DFT results

CuMg₃Ca₂ (space group #194)
functional: r2SCAN meta-GGA
ρλ product along the least favorable axis: 14.8 ×10⁻¹⁶ Ω m²

ZnPdRhTi (space group #119)
functional: r2SCAN meta-GGA
ρλ product along the least favorable axis: 54.3 ×10⁻¹⁶ Ω m²

In₄FeMg (space group #51)
functional: r2SCAN meta-GGA
ρλ product along the least favorable axis: 48.5 ×10⁻¹⁶ Ω m²

SnAgY (space group #186)
functional: r2SCAN meta-GGA
ρλ product along the least favorable axis: 148 ×10⁻¹⁶ Ω m²

AlGa₂AgY (space group #119)
functional: r2SCAN meta-GGA
ρλ product along the least favorable axis: 32.2 ×10⁻¹⁶ Ω m²

ZnCo₃Y₄ (space group #25)
functional: r2SCAN meta-GGA
ρλ product along the least favorable axis: 227 ×10⁻¹⁶ Ω m²

MoNbTi₂ (space group #63)
functional: r2SCAN meta-GGA
ρλ product along the least favorable axis: 8.99 ×10⁻¹⁶ Ω m²

Al₃AgY₃ (space group #12)
functional: r2SCAN meta-GGA
ρλ product along the least favorable axis: 48.0 ×10⁻¹⁶ Ω m²
charge-current spin polarization Pj: 10 %

Sn₄PtNi₃Ca₂ (space group #115)
functional: r2SCAN meta-GGA
ρλ product along the least favorable axis: 29.1 ×10⁻¹⁶ Ω m²

Cu3Au4Ga2 (space group C2/m)
functional: r2SCAN meta-GGA
ρλ product along the least favorable axis: 10.9 ×10⁻¹⁶ Ω m²

MgNiRh2 (space group I-4m2)
functional: r2SCAN meta-GGA
ρλ product along the least favorable axis: 17.6 ×10⁻¹⁶ Ω m²

alpha-Al₂BaGe₂
functional: r2SCAN meta-GGA
ρλ product along the least favorable axis: 689 ×10⁻¹⁶ Ω m²

Cu₂Pd₉Sb (space group #123)
functional: r2SCAN meta-GGA
ρλ product along the least favorable axis: 17.9 ×10⁻¹⁶ Ω m²

Ag₂CuY (space group #63)
functional: r2SCAN meta-GGA
ρλ product along the least favorable axis: 24.7 ×10⁻¹⁶ Ω m²

Pd₂IrRh₅ (space group #139)
functional: r2SCAN meta-GGA
ρλ product along the least favorable axis: 6.46 ×10⁻¹⁶ Ω m²

HfAsS (space group Immm)
functional: r2SCAN meta-GGA
ρλ product along the least favorable axis: 231 ×10⁻¹⁶ Ω m²